PtTe$_2$/1L GeSe / r2SCAN+rVV10 / unrelaxed work of separation 0.360 J/m² / spacing 3.30 Å / work function of the contact 4.40 eV / change of vacuum level on adding the sheet 0.0117 eV
monolayer ZrNCl on Nb(100) / r2SCAN+rVV10 (remark: the sheet didn't stay whole) / unrelaxed work of separation 1.166 J/m² / spacing 2.487 Å / work function of the contact 3.752 eV / change of vacuum level on adding the sheet 0.740 eV
NbSe$_2$/1L α-In$_2$Se$_3$ (octahedral In down) / r2SCAN+rVV10 / unrelaxed work of separation 0.257 J/m² / spacing 3.36 Å / work function of the contact 5.79 eV / change of vacuum level on adding the sheet -1.39 eV
monolayer PdSe2 on AuIn2(111) / r2SCAN+rVV10 (remark: the sheet didn't stay whole) / unrelaxed work of separation 0.675 J/m² / spacing 2.241 Å / work function of the contact 4.211 eV / change of vacuum level on adding the sheet 0.485 eV
Ag (110)/1L GaS / r2SCAN+rVV10 / unrelaxed work of separation 0.509 J/m² / spacing 2.56 Å / work function of the contact 4.15 eV
monolayer MoSi2N4 on Pd(100) / r2SCAN+rVV10 / unrelaxed work of separation 0.692 J/m² / spacing 2.53 Å / work function of the contact 5.15 eV / change of vacuum level on adding the sheet -1.15 eV
Al (100)/1L Bi$_2$Te$_3$ / r2SCAN+rVV10 / unrelaxed work of separation 0.471 J/m² / spacing 2.869 Å / work function of the contact 4.378 eV / change of vacuum level on adding the sheet 0.027 eV
monolayer MoS2 on ZrN(100) / r2SCAN+rVV10 / unrelaxed work of separation 1.23 J/m² / spacing 2.85 Å / work function of the contact 2.21 eV / change of vacuum level on adding the sheet 2.25 eV
MoSi$_2$ (110)/1L ZrSe$_3$ / r2SCAN+rVV10 (remark: the sheet didn't stay whole) / unrelaxed work of separation 1.490 J/m² / spacing 2.656 Å / work function of the contact 4.187 eV / change of vacuum level on adding the sheet 0.792 eV
monolayer MoSe2 on Rh(111) / r2SCAN+rVV10 / unrelaxed work of separation 1.480 J/m² / spacing 2.328 Å / work function of the contact 5.179 eV / change of vacuum level on adding the sheet -0.507 eV
In (101)/1L PtSe$_2$ / r2SCAN+rVV10 / unrelaxed work of separation 0.556 J/m² / spacing 2.87 Å / work function of the contact 3.88 eV / change of vacuum level on adding the sheet 0.809 eV
Al (100)/1L WSi$_2$N$_4$ / r2SCAN+rVV10 / unrelaxed work of separation 0.292 J/m² / spacing 3.649 Å / work function of the contact 4.370 eV / change of vacuum level on adding the sheet -0.263 eV